Compound  Space group  Theory  Calculated bandgap energy [eV]
Ga$_2$(BO$_3$)F$_3$  R32  DFT (r2SCAN)  5.15